TiPt9Zn2 in P4/mmm, no. 123
functional: r2SCAN meta-GGA
distance between the nearest platinum and zinc atoms: 2.72 Å
smallest platinum–platinum separation d_min: 2.74 Å
distance between the nearest titanium and platinum atoms: 2.74 Å

Na6Fe2(CO3)4(SO4) in Fddd
functional: r²SCAN+U
distance between the nearest carbon and oxygen atoms: 1.28 Å
distance between the nearest sulfur and oxygen atoms: 1.49 Å
distance between the nearest iron and oxygen atoms: 2.09 Å
distance between the nearest sodium and oxygen atoms: 2.36 Å

Hg4TeSe3 in Pmn21, no. 31
functional: r²SCAN+rVV10
distance between the nearest mercury and selenium atoms: 2.66 Å
distance between the nearest mercury and tellurium atoms: 2.80 Å

Sc3CuGa2 in P4/mmm, no. 123
functional: r2SCAN meta-GGA
distance between the nearest scandium and copper atoms: 2.80 Å
distance between the nearest scandium and gallium atoms: 2.89 Å